O1 Po1 U1 [#129] / r2SCAN+rVV10 / net moment: 0.7 μB per atom
K2SbCl5 [P21/c] / r2SCAN+rVV10 / bulk over shear modulus: 2.20 / longitudinal sound speed: 3.24 km/s / transverse sound speed: 1.73 km/s / mean sound speed: 1.93 km/s / Debye temperature: 189 K / minimum lattice thermal conductivity: 0.41 W/(m K)
C13H10F3N3O2 [#2] / r2SCAN+rVV10 shifted to the HSE06 gap / refractive index at 589 nm (at 50° from a): 1.49 / refractive index at 589 nm (at 26° from b): 1.91 / refractive index at 589 nm (at 41° from a): 2.37
Bi2 Ca1 F8 [#12] / r²SCAN / field gradient Vzz (Ca): 4.17 ×10²¹ V/m² / field gradient's asymmetry (Ca): 0.19 / quadrupole coupling size (Ca): 4.11 MHz / highest NQR line (Ca): 0.878 MHz / field gradient Vzz (Bi): 15.5 ×10²¹ V/m² / field gradient's asymmetry (Bi): 0.66
La5AuGa4Al15 [I4mm] / r²SCAN / mean Bader basin volume (La): 23.5 Å³ / mean Bader basin volume (Au): 34.7 Å³ / mean Bader basin volume (Ga): 28.3 Å³ / mean Bader basin volume (Al): 16.9 Å³
Cs1 F6 Sb1 [#148] / r²SCAN / electron mass (in the ab plane): 0.86 m_e / electron mass (along c): 0.97 m_e
Pd2 Pt1 V1 [#11] / r²SCAN / mean spins with what they induce (V): 1.23 μB
Ga2 Ge1 N4 Zn1 [#121] / r²SCAN / volume: 11 Å³ per atom
ZnGa2Se3Te [P1] / PBEsol (remark: doubtful) / static permittivity: 12
C1 Ge4 [#166] / PBEsol / volume: 18 Å³ per atom
Ba3 N7 P3 [#13], electrons / r2SCAN with spin–orbit coupling / Seebeck coefficient at 600 K (doping 1e+18 per cm³): -720 μV/K / Seebeck coefficient at 600 K (doping 1e+19 per cm³): -522 μV/K / Seebeck coefficient at 600 K (doping 1e+20 per cm³): -324 μV/K / Seebeck coefficient at 600 K (doping 1e+21 per cm³): -130 μV/K
ScIrSb [F-43m] / r²SCAN / interband ε2 (0.5 eV): 22 / interband ε2 (0.75 eV): 14 / interband ε2 (1 eV): 4.7 / interband ε2 (1.25 eV): 2.3 / interband ε2 (1.5 eV): 1.7 / interband ε2 (2 eV): 2.1
MgTi2NiIr2Al2 [P-4m2] / r²SCAN / gap slope with pressure: 5.6 meV/GPa / computed gap slope with log volume: -1.01 eV / computed least direct gap slope with log volume: -1.01 eV / log moment slope with log volume: 0.41 / hydrostatic bulk modulus: 181 GPa
sanbornite (BaSi2O5), electrons / HSE06 with spin–orbit coupling / Seebeck coefficient at 600 K (doping 1e+18 per cm³): -485 μV/K / Seebeck coefficient at 600 K (doping 1e+19 per cm³): -289 μV/K / Seebeck coefficient at 600 K (doping 1e+20 per cm³): -120 μV/K
C12H30IN6NaO6 [#148] / r2SCAN+rVV10 shifted to the HSE06 gap / onset of direct absorption at 1 per μm: 5.12 eV / computed onset above band gap: 0.17 eV / onset of direct absorption at 10 per μm: 6.37 eV / direct absorption at 589 nm: 0.00 per μm / efficiency of an ideal solar cell 0.5 μm thick by direct absorption: 0.0 %
Ra2NdCu2NbO8 [P4/mmm] / r²SCAN / electron mass (in the ab plane): 0.66 m_e / electron mass (along c): 7.0 m_e